DFT results

Calculations on Ba2BiVO6 [Cmc2_1] with DFT-r2SCAN yield an effective e33 along the optimum direction of 0.34 C/m2, a maximum longitudinal piezoelectric strain coefficient of 3.9 pC/N, a maximum shear piezoelectric response d_shear of 13.7 pC/N, an unsigned hydrostatic piezo coefficient dh of 5.4 pC/N, a max. longitudinal piezo voltage constant g of 34.0 mV m/N and a maximum thickness-mode electromechanical coupling coefficient k_t² of 0.8 %.

Calculations on Nb4VO12 [P1] with r2SCAN+U and HSE06 yield an effective e33 along the optimum direction of 3.65 C/m2, a maximum longitudinal piezoelectric strain coefficient of 25.8 pC/N, a maximum shear piezoelectric response d_shear of 45.1 pC/N, an unsigned hydrostatic piezo coefficient dh of 14.5 pC/N, a max. longitudinal piezo voltage constant g of 64.8 mV m/N and a maximum thickness-mode electromechanical coupling coefficient k_t² of 20.3 %.

With r2SCAN+U and HSE06, we obtain for SrCuCoF6 [C2] an effective e33 along the optimum direction of 0.40 C/m2, a maximum longitudinal piezoelectric strain coefficient of 9.4 pC/N, a maximum shear piezoelectric response d_shear of 20.7 pC/N, an unsigned hydrostatic piezo coefficient dh of 2.2 pC/N, a max. longitudinal piezo voltage constant g of 152 mV m/N and a maximum thickness-mode electromechanical coupling coefficient k_t² of 2.5 %.

Calculations on RuSbAs [Pmn2_1] with DFT-r2SCAN yield an effective e33 along the optimum direction of 0.12 C/m2, a maximum longitudinal piezoelectric strain coefficient of 0.7 pC/N, a maximum shear piezoelectric response d_shear of 0.9 pC/N, an unsigned hydrostatic piezo coefficient dh of 0.2 pC/N, a max. longitudinal piezo voltage constant g of 2.6 mV m/N and a maximum thickness-mode electromechanical coupling coefficient k_t² of 0.0 %.

Calculations on CdGa4As4Se [R3m] with DFT-r2SCAN yield an effective e33 along the optimum direction of 0.16 C/m2, a maximum longitudinal piezoelectric strain coefficient of 1.5 pC/N, a maximum shear piezoelectric response d_shear of 2.8 pC/N, an unsigned hydrostatic piezo coefficient dh of 0.3 pC/N, a max. longitudinal piezo voltage constant g of 13.0 mV m/N and a maximum thickness-mode electromechanical coupling coefficient k_t² of 0.1 %.

Calculations on CuMg2Co3O8 [R3m] with r2SCAN+U and HSE06 yield an effective e33 along the optimum direction of 0.49 C/m2, a maximum longitudinal piezoelectric strain coefficient of 1.8 pC/N, a maximum shear piezoelectric response d_shear of 2.3 pC/N, an unsigned hydrostatic piezo coefficient dh of 1.1 pC/N, a max. longitudinal piezo voltage constant g of 21.1 mV m/N and a maximum thickness-mode electromechanical coupling coefficient k_t² of 0.9 %.

With DFT-r2SCAN, we obtain for K2LiBO3 [C2] an effective e33 along the optimum direction of 0.07 C/m2, a maximum longitudinal piezoelectric strain coefficient of 2.3 pC/N, a maximum shear piezoelectric response d_shear of 12.6 pC/N, an unsigned hydrostatic piezo coefficient dh of 1.1 pC/N, a max. longitudinal piezo voltage constant g of 28.7 mV m/N and a maximum thickness-mode electromechanical coupling coefficient k_t² of 0.1 %.

With r2SCAN+rVV10 and r2SCAN, we obtain for CsCuS4 [P212121] an effective e33 along the optimum direction of 0.07 C/m2, a maximum longitudinal piezoelectric strain coefficient of 3.7 pC/N, a maximum shear piezoelectric response d_shear of 11.8 pC/N, an unsigned hydrostatic piezo coefficient dh of 0.0 pC/N, a max. longitudinal piezo voltage constant g of 60.2 mV m/N and a maximum thickness-mode electromechanical coupling coefficient k_t² of 0.3 %.